DFT results

[r²SCAN] Fr4Ca3H10 (I4/mmm, tetragonal): electron mass m* in the basal (ab) plane = 0.41 mₑ
[r2SCAN+U] Sr2YCu2CoO7 (Fmmm, orthorhombic): electron effective mass along a = 0.67 mₑ, m_e* along b = 0.73 mₑ
[r²SCAN] CaMgF4 (C2/c, monoclinic): m_e* (3° from [001]) = 0.56 mₑ, electron effective mass perpendicular to that direction = 0.59 mₑ
[r2SCAN+rVV10] C17H20N2 (P2_1, monoclinic): m_e* along b = 12 mₑ, electron effective mass in a direction tilted 12 degrees from the perpendicular to the ab plane = 17 mₑ